r²SCAN predicts that TiFe14Al (Cmmm) has a volume of the conventional unit cell (32 atoms) of 384.3 Å³.

r²SCAN gives Hf2ON2 (Pnma) a volume of the conventional unit cell of 219.6 Å³ and a number of formula units Z of 4.

SevenNet-l3i5 (machine-learned potential) predicts that Co2Cu3Al3 (P-6m2) has a volume of the conventional unit cell (8 atoms) of 104.7 Å³.

GGA-PBEsol gives Ca1 F4 Mg1 (P4/mmm, tetragonal) a volume of the conventional unit cell (6 atoms) of 69.68 Å³ and a volume per atom of 11.61 Å³.

r²SCAN+rVV10 predicts that C14 Laves phase NbFe2 (P63/mmc, hexagonal) has a volume of the conventional unit cell of 163.0 Å³, a number of formula units Z of 4 and a volume per atom of 13.58 Å³.

r²SCAN gives As2 Co2 Pd5 Tl1 (I4/mmm, tetragonal) a volume of the conventional unit cell (Z = 2) of 309.2 Å³.

HISS predicts that Ba2 Cu6 Ga3 Sr1 (C2/m, monoclinic) has a volume of the conventional unit cell of 540.0 Å³ and a number of formula units Z of 2.

HSE predicts that Pb1 Sn4 (I4/m, tetragonal) has a volume of the conventional unit cell (Z = 2) of 280.2 Å³.

revTPSS gives ordered CdS0.75Te0.25 (Pm, monoclinic) a volume of the conventional unit cell of 223.4 Å³ and a number of atoms in the cell of 8.

MACE-MPA-0+D3(BJ) (machine-learned potential) predicts that ordered BeGe0.5Si0.5AsP (P1, triclinic) has a volume of the conventional unit cell of 142.3 Å³, a number of atoms in the cell of 8 and a volume per atom of 17.78 Å³.

GGA-PBEsol predicts that C1 Mo2 Zn2 (P63/mmc, hexagonal) has a volume of the conventional unit cell of 141.8 Å³ and a number of atoms in the cell of 10.

GGA-PBEsol gives cubic Cs3Sb a volume of the conventional unit cell of 739.7 Å³, a number of formula units Z of 4 and a volume per atom of 46.23 Å³.

r²SCAN gives Al1 Hf1 In1 Mg1 O6 (R3, rhombohedral) a volume of the conventional unit cell (hexagonal axes, 30 atoms) of 329.0 Å³.

PET-OMAD-S (machine-learned potential) predicts that Li1 Na1 Sb2 Se4 (Pmm2, orthorhombic) has a volume of the conventional unit cell of 192.0 Å³, a number of formula units Z of 1 and a volume per atom of 24.00 Å³.

MACE-MPA-0 (machine-learned potential) gives Mo1 N3 Ta1 W1 (R3, rhombohedral) a volume of the conventional unit cell (hexagonal axes) of 371.7 Å³ and a number of atoms in the cell of 36.

MACE-MPA-0 (machine-learned potential) gives Li1 O2 Ta1 (P63/mmc, hexagonal) a volume of the conventional unit cell of 78.86 Å³ and a number of formula units Z of 2.

SevenNet-0 (machine-learned potential) predicts that Ge1 Pt4 Si3 (Pm, monoclinic) has a volume of the conventional unit cell of 127.6 Å³ and a number of formula units Z of 1.

r²SCAN+rVV10 gives Al1 Ge1 P1 S1 (P3m1, trigonal) a volume of the conventional unit cell (4 atoms) of 88.07 Å³ and a volume per atom of 22.02 Å³.

PET-MAD-S 1.6 (machine-learned potential) gives Zn3SeTe2 (Imm2) a volume of the conventional unit cell of 317.7 Å³, a number of formula units Z of 2 and a volume per atom of 26.48 Å³.

GGA-PBEsol predicts that Al3 Ge1 Pd2 Pt2 (P1, triclinic) has a volume of the conventional unit cell (8 atoms) of 116.1 Å³.

GGA-PBEsol gives Au3 Ca8 Pd3 Zn2 (Fmm2, orthorhombic) a volume of the conventional unit cell of 1540 Å³ and a number of atoms in the cell of 64.

vdW-DF2 gives Al2 Se1 Te1 (P-6m2, hexagonal) a volume of the conventional unit cell of 247.9 Å³ and a number of formula units Z of 2.

GGA-PBEsol predicts that Bi2 In4 N1 P1 (P3m1, trigonal) has a volume of the conventional unit cell (Z = 1) of 207.2 Å³.

r²SCAN gives Ba1 Cu2 Te2 (Pnma, orthorhombic) a volume of the conventional unit cell of 517.2 Å³, a number of atoms in the cell of 20 and a volume per atom of 25.86 Å³.

r²SCAN predicts that Zr4HfCrN6 (C2/m) has a volume of the conventional unit cell of 310.0 Å³, a number of formula units Z of 2 and a volume per atom of 12.92 Å³.

r²SCAN predicts that Co1 Ga1 Rh2 (P4/mmm, tetragonal) has a volume of the conventional unit cell (Z = 1) of 53.12 Å³ and a volume per atom of 13.28 Å³.

PBE0 predicts that spinel MnCr2S4 has a volume of the conventional unit cell (Z = 8) of 1045 Å³.

GGA-PBEsol predicts that Pd1 Rh2 Ru1 (P4/mmm, tetragonal) has a volume of the conventional unit cell (Z = 1) of 54.88 Å³.

r²SCAN predicts that hematite (Fe2O3) has a volume of the conventional unit cell (hexagonal axes) of 298.8 Å³ and a number of atoms in the cell of 30.

r²SCAN+rVV10 predicts that La2 S4 Se1 Ti1 (Pmc21, orthorhombic) has a volume of the conventional unit cell of 354.1 Å³ and a number of formula units Z of 2.

r²SCAN+rVV10 gives Tl2Hg3Cd3Sn2As2Se12 (C2) a volume of the conventional unit cell of 1373 Å³ and a number of formula units Z of 2.

GGA-PBEsol predicts that C3 Ge2 Pb5 (P3m1, trigonal) has a volume of the conventional unit cell (Z = 1) of 226.7 Å³.